First-principles data

According to r²SCAN+rVV10, KPd2Se3 [R-3m, No. 166] has a me* (∥ ab) of 0.28 m₀ and an effective electron mass in the c direction of 0.48 m₀.
According to hybrid DFT (HSE06), the point defect H_i in B2Ba4N4O [Cmce, No. 64] has a transition level (+/-) above Ev of 2.43 eV and a transition level (+/-) below Ec of 1.58 eV.
At the r²SCAN+rVV10 level, AsGa2Sb [I-42d, No. 122] shows a bulk elastic modulus of 64 GPa.
According to DFT (r2SCAN), Cu2GaS3 [Imm2, No. 44] has a cell volume per atom of 18.2 Å³ per atom.
According to r²SCAN+rVV10, B2 HoMg(110)/ferroelectric orthorhombic ZrO2(210) (remark: this method failed a lab check: work of separation) has a W_sep of 1.87 J/m².
According to r²SCAN shifted to the HSE06 gap, Ag2LiO4Pu [P2/m, No. 10] has a refractive index at 589 nm at 23° to the c axis of 2.23, a refractive index along the b axis at 589 nm of 2.36 and a refractive index for 589 nm light polarised at an angle of 41° to the a-axis of 2.53.
According to r²SCAN+rVV10, hexagonal Rb3Sb [P63/mmc] has a minimum rubidium–antimony bond distance d_min of 3.64 Å and a nearest-neighbour spacing d(Rb–Rb) of 3.70 Å.
At the r²SCAN+rVV10 level, AgAlGeSe4 [I-4, No. 82] (calculated at 600 K) shows a κL along a in a single 100 nm grain of 0.77 W/m·K, a b-axis lattice thermal conductivity of a single 100 nm grain of 0.77 W/m·K and a lattice thermal conductivity κL of an individual 100 nm crystallite along the c axis of 0.80 W/m·K.
At the r²SCAN+U level, MnPtSbO6 [Pc] shows a single-crystal elastic constant C46 of -16.5 GPa.
According to DFT (r2SCAN), a (001)-oriented surface of Ag3Ca3In8 [Immm, No. 71] (remark: on (001), nearest to In) has an activation barrier Ea for H2(ads) dissociation calculated with the r2SCAN functional of 0.31 eV, an Ea(H2(g) dissociative adsorption, r2SCAN) of 0.222 eV, a r2SCAN dissociative adsorption energy of H2 (adjacent fragments) of -0.27 eV and an energy of the H2 dissociation transition state with the r2SCAN functional of 0.22 eV.
At the DFT (r2SCAN) level, CrFeB [Fmmm] shows a single-crystal elastic constant C11 of 361 GPa, a single-crystal elastic constant C12 of 120 GPa, a single-crystal elastic constant C13 of 170 GPa, a single-crystal elastic constant C22 of 443 GPa, a single-crystal elastic constant C23 of 101 GPa and a single-crystal elastic constant C33 of 456 GPa.
According to DFT (LDA), AlMgScY [F-43m, No. 216] (remark: without LO-TO splitting) has an ω_max(Γ) of 264 cm^-1.
At the DFT (r2SCAN) level, NaAgCuF5 [C2/c] shows a formation energy relative to the convex hull of 54 meV/atom, a cohesive energy Ec of 3.43 eV atom⁻¹ and a volumetric mass density of 4.48 g cm⁻³.
At the DFT (r2SCAN) level, Si2SnTi5 [I4/mcm, No. 140] shows a single-crystal elastic constant C11 of 268 GPa, a single-crystal elastic constant C12 of 56.5 GPa, a single-crystal elastic constant C13 of 80.9 GPa, a single-crystal elastic constant C33 of 167 GPa, a single-crystal elastic constant C44 of 70.6 GPa and a single-crystal elastic constant C66 of 75.9 GPa.
According to DFT (r2SCAN), Ba2Ga5Ru2 [P4/mmm, No. 123] has a zz component of the Ru electric-field-gradient tensor in its principal axis system of 2.19 ×10²¹ V/m², an asymmetry parameter of the electric field gradient at Ru of 0.00, an absolute value of eQV_zz/h at the ruthenium nucleus of 24.3 MHz and a highest nuclear quadrupole resonance frequency of ruthenium of 7.30 MHz.
According to DFT (PBEsol), CdF6Si [R-3, No. 148] has a bulk elastic modulus of 22 GPa.